Calculated properties

Within HISS, TlSbF4 (space group No. 5) (+1% (001) biaxial strain) is found to have a lowest Γ-point phonon frequency excluding acoustic modes (imaginary reported as negative) of 38.96 cm-1. Within r²SCAN with HSE06 band edges, O vacancy in wolframite-type MgWO4 (space group P2/c) (site 4g at 0.28 0.39 0.06) (remark: further charges may be stable) is found to have an E(2+/+) - E_VBM of 3.12 eV, an E_CBM - E(2+/+) of 1.73 eV, an E(+/0) - E_VBM of 3.59 eV and an E_CBM - E(+/0) of 1.25 eV. Within TASK, YbNaCs2Cl6 (space group No. 225) (+2.4% (001) biaxial strain) is found to have a conduction-band effective mass of 1.71 m₀. S on F's site in hexagonal RbMgF3 (space group P63/mmc) (site 12k at 0.17 0.33 0.58) was studied in r²SCAN with HSE06 band edges (remark: further charges may be stable), where its unpaired electron count at charge +3 equals 0.00, its unpaired electron count at charge +2 equals 1, its unpaired electron count at charge 0 equals 1 and its unpaired electron count at charge -1 equals 0.00.